Co3Ga16Zr4 (space group P4/mmm) / DFT-r2SCAN / energy above hull 36 meV/atom / cohesive energy 3.99 eV/atom / states at Fermi level 0.34 per eV per atom / unenhanced Sommerfeld coefficient 18.6 mJ/(mol K²) / density 7.53 g/cm³